Calculated properties

| compound | symmetry | functional | colour CIELAB (L*) | colour CIELAB (a*) | colour CIELAB (b*) | colour CIELAB (C*) |
|---|---|---|---|---|---|---|
| Nb2Fe3Zn | P63/mmc | r2SCAN | 81 | 1 | 0.00 | 1 |
| Y₅HfIr₆ | Cmmm | r2SCAN | 75 | 8 | 18 | 20 |
| Y₃Rh₂Ga₉ | Immm | r2SCAN | 80 | 2 | 2 | 3 |
| Y₂Cu₂Zn₁₅ | R3̄m | r2SCAN | 78 | 4 | -7 | 8 |